Calculated properties

[r2SCAN+rVV10] TlCuSbSe3 (P21/m): interband contribution to ε2 at 0.5 eV = 19, interband contribution to ε2 at 0.75 eV = 13, interband contribution to ε2 at 1 eV = 11, interband contribution to ε2 at 1.25 eV = 5.2, interband contribution to ε2 at 1.5 eV = 3.5, interband contribution to ε2 at 2 eV = 9.8
[r²SCAN] Rh7Co (Fm-3m) (remark: not the ground state): electronic density of states near the Fermi level (within about 0.2 eV) = 1.114 states/eV per atom, near-EF spin polarization = -8.13 %, highest spin magnetic moment among all atomic sites = 2.326 Bohr magnetons